Computed values

Cu3VTe3S (R3m), holes by HSE06 + SOC => max. power factor/τ (T = 300 K) 5.5 ×10¹⁰ W/(m K² s), max. power factor/τ (T = 600 K) 17 ×10¹⁰ W/(m K² s), max. power factor/τ (T = 900 K) 29 ×10¹⁰ W/(m K² s)
Cd3ThP2Se2 (R3m), elements: metals by r2SCAN+rVV10 => minimum anti-site pair energy 1.29 eV
pyrite-type MnSe2, (100) surface plane, terminated by Se over Mn, from the bulk band edges by HSE06 => E_vac − E_VBM 5.4 eV
Li2IrPdN (P4/mmm) by r2SCAN => Ir 5d PDOS at EF (states/eV/Ir atom) 0.49, Pd 4d PDOS at EF (states/eV/Pd atom) 0.26, N 2p PDOS at EF (states/eV/N atom) 0.22
AgMg2Sr (Cmcm) by r2SCAN => reflectivity for light of wavelength 450 nm 75 %, reflectivity for light of wavelength 550 nm 64 %, reflectivity for light of wavelength 633 nm 57 %, reflectivity for light of wavelength 650 nm 57 %
MgCd2ZnSb4 (P21) by r2SCAN => theoretical band gap Eg 0.5 eV
BaCaNH (P63mc) by GW (G₀W₀@HSE06) => theoretical band gap Eg 2.8 eV
tungsten disulfide (0001) [P6_3/mmc]/aluminum nitride (0001)A [P6_3mc] stack by r2SCAN+rVV10 with HSE06 band edges => valence-band offset (film minus the substrate) 0.75 eV, conduction-band offset (film minus the substrate) -3.39 eV
Pt2Ni5Mo2 (C2/m) by r2SCAN => reflectivity for light of wavelength 450 nm 67 %, reflectivity for light of wavelength 550 nm 69 %, reflectivity for light of wavelength 633 nm 68 %, reflectivity for light of wavelength 650 nm 67 %
K3Si(NO3)F6 (P63/mmc), electrons by r2SCAN + SOC (remark: The electrons are so heavy that they may hop rather than move in bands, which the calculation assumes) => Seebeck coefficient at 900 K and a carrier concentration of 1e+18 cm⁻³ -766 μV/K, Seebeck coefficient at 900 K and a carrier concentration of 1e+19 cm⁻³ -568 μV/K, Seebeck coefficient at 900 K and a carrier concentration of 1e+20 cm⁻³ -369 μV/K, Seebeck coefficient at 900 K and a carrier concentration of 1e+21 cm⁻³ -164 μV/K
Sc5PSe5 (C2/m) by r2SCAN => Bader volume averaged over Sc sites 10.9 Å³, Bader volume averaged over P sites 28.4 Å³, Bader volume averaged over Se sites 30.8 Å³
arsenopyrite-type RhP2 (P21/c) by r2SCAN + SOC (remark: The undoped crystal's own electrons and holes change the coefficient by 10 μV/K or more up to 10¹⁹ per cm³ at 600 K and up to 10¹⁹ at 900 K, and the second set's often at heavier doping and lower temperature too. Those values hang on the gap, and on giving electrons and holes the same relaxation time. r2SCAN usually makes a gap too narrow. HSE06 gives these bands a gap of 0.81 eV) => intrinsic thermopower at room temperature 584 μV/K, intrinsic thermopower at 600 K 347 μV/K, intrinsic thermopower at 900 K 249 μV/K
AcZr2F11 (Ibam) by r2SCAN => shortest Zr–F bond length 2.03 Å, shortest Ac–F bond length 2.51 Å
Ag3Ru(NH3)6(CN)6·2H2O (P-1) by r2SCAN+rVV10 => net magnetic moment μ 0.0 μ_B/atom
orthorhombic LaS2, temp. 300 K by r2SCAN => κL 2.8 W/mK, lattice thermal conductivity κl in the absence of isotopic disorder 2.9 W/mK, lattice thermal conductivity at a crystallite size of 100 nm 2.1 W/mK, thermal diffusivity due to phonons 1.7 mm²/s, heat capacity at constant volume (Cv) 1.64 MJ/(m³ K), heat-capacity-weighted anharmonic phonon linewidth as a percentage of frequency 1.7
HfTeSe4 (P2/m), two-dimensional crystal, 2 monolayers by rVV10 => surface EA 4.8 eV